Calculated properties

At the r2SCAN meta-GGA level, Fr₄NaHg₃F₁₂ (Im3̄m, no. 229) shows an energy above hull of 0.0 meV/atom, a states at Fermi level of 0.28 per eV per atom, an unenhanced Sommerfeld coefficient of 13.2 mJ/(mol K²), a density of 7.50 g/cm³ and a formation energy with spin-orbit coupling of -2.258 eV/atom. According to r2SCAN meta-GGA, NbMnRh6 (P4/mmm) has an energy above hull of 3 meV/atom, a cohesive energy of 5.69 eV/atom, a states at Fermi level of 0.77 per eV per atom, an unenhanced Sommerfeld coefficient of 14.48 mJ/(mol K²) and a density of 11.23 g/cm³. At the r2SCAN meta-GGA level, SrMg5Si3 (Cmcm) shows an energy above hull of 65 meV/atom, a cohesive energy of 2.94 eV/atom, a states at Fermi level of 0.04 per eV per atom, an unenhanced Sommerfeld coefficient of 0.81 mJ/(mol K²) and a density of 2.39 g/cm³. According to r2SCAN+rVV10, NaCeCuCl₆ (C2/c, no. 15) has an energy above hull of 70 meV/atom, a cohesive energy of 3.84 eV/atom, a states at Fermi level of 1.02 per eV per atom, an unenhanced Sommerfeld coefficient of 21.60 mJ/(mol K²) and a density of 3.20 g/cm³. According to r2SCAN meta-GGA, Sc6Co2Pt (Immm) has an energy above hull of 38 meV/atom, a cohesive energy of 4.81 eV/atom, a states at Fermi level of 0.69 per eV per atom, an unenhanced Sommerfeld coefficient of 14.67 mJ/(mol K²), a density of 5.69 g/cm³ and a formation energy with spin-orbit coupling of -0.442 eV/atom. According to r2SCAN meta-GGA, ZrFeP (P4/nmm, no. 129) has an energy above hull of 8 meV/atom, a cohesive energy of 5.61 eV/atom, a states at Fermi level of 0.27 per eV per atom, an unenhanced Sommerfeld coefficient of 1.92 mJ/(mol K²) and a density of 6.67 g/cm³. According to r2SCAN meta-GGA, SrCu₅ (F4̄3m, no. 216) has an energy above hull of 140 meV/atom, a cohesive energy of 3.45 eV/atom, a states at Fermi level of 0.53 per eV per atom, an unenhanced Sommerfeld coefficient of 7.50 mJ/(mol K²) and a density of 7.35 g/cm³. At the r2SCAN meta-GGA level, Y7Au2Te2 (Imm2) shows an energy above hull of 0.0 meV/atom, a cohesive energy of 4.63 eV/atom, a states at Fermi level of 0.66 per eV per atom, an unenhanced Sommerfeld coefficient of 17.2 mJ/(mol K²), a density of 6.80 g/cm³ and a formation energy with spin-orbit coupling of -0.984 eV/atom. At the r2SCAN meta-GGA level, ScIrAl (P6̄2m, no. 189) shows an energy above hull of 58 meV/atom, a cohesive energy of 5.92 eV/atom, a states at Fermi level of 0.63 per eV per atom, an unenhanced Sommerfeld coefficient of 4.47 mJ/(mol K²), a density of 8.57 g/cm³ and a formation energy with spin-orbit coupling of -0.991 eV/atom. At the r2SCAN meta-GGA level, Co2Pd (I4/mmm) shows an energy above hull of 64 meV/atom, a cohesive energy of 4.47 eV/atom, a states at Fermi level of 0.80 per eV per atom, an unenhanced Sommerfeld coefficient of 5.64 mJ/(mol K²) and a density of 10.07 g/cm³. According to r2SCAN meta-GGA, Zr₂Zn₃Ga₃ (Pmmm, no. 47) has an energy above hull of 0.0 meV/atom, a cohesive energy of 3.55 eV/atom, a states at Fermi level of 0.25 per eV per atom, an unenhanced Sommerfeld coefficient of 4.72 mJ/(mol K²) and a density of 7.43 g/cm³. At the r2SCAN meta-GGA level, Y₃IrC₄ (C2/m, no. 12) shows an energy above hull of 104 meV/atom, a cohesive energy of 6.68 eV/atom, a states at Fermi level of 0.24 per eV per atom, an unenhanced Sommerfeld coefficient of 4.56 mJ/(mol K²), a density of 6.81 g/cm³ and a formation energy with spin-orbit coupling of -0.431 eV/atom.